Simulation summary

zinc-blende beryllia by DFT (r2SCAN) → high-frequency dielectric constant 2.96, minimum optical phonon frequency at q = 0 722 cm^-1, max. Gamma-point phonon frequency (incl. LO/TO splitting) 1103 cm^-1 [expt.: BeO (P63mc): electronic permittivity 3 (optical dielectric constant)]